Within r2SCAN, MgRh4Al3 (#65) ((001) plane strained biaxially by +0.5%) is found to have a longest distance from Rh to its first shell of neighbours of 3.115 Å and a strain normal to the (001) plane of -0.324 %.